Simulation summary

DFT-LDA predicts that Cl4Cs2F2Ge (I4/mmm) (+3% biaxial strain in the (001) plane) has a volume of 26 Å³/atom.

HSE06 hybrid DFT gives In3Pd3Pt3Sc2Zr (Imm2) (-2% biaxial strain in the (100) plane) a calculated band gap of 0.0 eV.

r2SCAN+rVV10 with HSE06 band edges gives Fe on V's site in Ag3VSe3S (R3m) a zero phonon line (electron capture at charge 0) of 1.08 eV, a relaxation energy (electron capture at charge 0) of 0.08 eV, an emission peak if radiative (electron capture at charge 0) of 1.00 eV and an emission width at 300 K (electron capture at charge 0) of 0.15 eV.

r2SCAN+rVV10 gives Ba4Se3Br (I4/mmm) an electrons per atom (filled shells, Ba 5p) of 6.0, a band centre from the Fermi level (filled shells, Ba 5p) of -14.79 eV, an electrons per atom (filled shells, Se 4p) of 5.4, a band centre from the Fermi level (filled shells, Se 4p) of -3.69 eV, an electrons per atom (filled shells, Br 4p) of 5.7 and a band centre from the Fermi level (filled shells, Br 4p) of -6.39 eV.

r2SCAN meta-GGA predicts that Fe2LaO5Ra (Pbam) has a largest atomic moment of 3.43 μB, a magnetisation of 0.00 T and a lead of parallel spins over the best other order of -164 meV per magnetic atom.

r2SCAN+rVV10 gives Bi2Co3LiSnZr3 (P3m1) a bulk modulus of 133 GPa.

HSE06 hybrid DFT predicts that a B substitutional on Si next to a F substitutional on O in disilicon dinitride oxide (Si2N2O) (Cmc21) (remark: B_Si–F_O(-2) is lower with its parts further apart; the host may rearrange around B_Si–F_O(-2)) has a binding energy (positive if they attract) (B_Si(-1) + F_O(-1) → B_Si–F_O(-2)) of -1.47 eV.

r2SCAN+rVV10 gives Ga9Li2NaNb4Ti4 (P4/nmm) a density of 5.93 g/cm³, an energy above competing phases of 80 meV/atom, a cohesive energy of 4.29 eV/atom and a states at Fermi level of 0.43 per eV per atom.

r2SCAN meta-GGA gives In7LaNi5 (Imm2) a nearest neighbours (Ni–In) of 2.62 Å and a nearest neighbours (La–In) of 3.06 Å.

r2SCAN meta-GGA predicts that MnNb3O6 (P6322) has a shear modulus of 70 GPa and a Young's modulus of 179 GPa.

r2SCAN meta-GGA predicts that Mn2Se4W (P1) (at 300 K) has a lattice thermal conductivity (a) of 3.3 W/(m K), a lattice thermal conductivity (b) of 2.9 W/(m K) and a lattice thermal conductivity (c) of 2.5 W/(m K).

r2SCAN meta-GGA gives B4MnMoW2 (Pmm2) a calculated band gap with spin-orbit coupling of 0.00 eV.